Calculations on RuPS (P2₁/c, No. 14) with DFT (r2SCAN) yield a hull distance of 92 meV per atom, a crystal binding energy relative to isolated atoms of 4.90 eV/atom and a ρ of 6.04 g/cm3. Experimentally, RuPS (P21/c) has a density of 6.04 g/cm³ (arsenopyrite type, 298 K, X-ray density).